First-principles data

Ti6Ga2N (No. 139) by DFT (r2SCAN) -> largest spin moment within a sphere 0.32 μB